W3TaN4 (space group Pm) was studied in GGA-PBEsol, where its unit cell volume equals 94.96 Å³ and its number of formula units Z equals 1.

Within r²SCAN, BaSr$_{11}$Cu$_{12}$Sc$_{12}$Se$_{36}$ (space group Imm2, orthorhombic) is found to have a conventional cell volume of 3285 Å³, a number of atoms in the cell of 144 and a volume per atom of 22.81 Å³.

Within GGA-PBE, EuAlGa3 (space group I4mm) is found to have a volume of the unit cell of 209.2 Å³, a number of formula units Z of 2 and a volume per atom of 20.92 Å³.

Mg2ZrTi (space group P4mm) was studied in r²SCAN, where its unit cell volume equals 85.32 Å³ and its number of formula units Z equals 1.